First-principles data

Calculations on Hf2BN (space group Cmcm) with r2SCAN yield a r2SCAN work of adhesion to Cu(111) of 2.91 J/m^2.